| Compound | Space group | Method | Result |
|---|---|---|---|
| Ca3SnNb2O9 | P-3m1, no. 164 | SevenNet-l3i5 (machine-learned potential) | cell volume 227.1 Å³; number of atoms in the cell 15 |
| PbHfS3 | Pm-3m, no. 221 | PBEsol | cell volume (5 atoms) 117.6 Å³; volume per atom 23.53 Å³ |
| Mo3N | P-6m2, no. 187 | HISS | cell volume 51.09 Å³; number of atoms in the cell 4 |
| Ba2HfS4 | I4/mmm, no. 139 | r2SCAN | cell volume (14 atoms) 386.7 Å³ |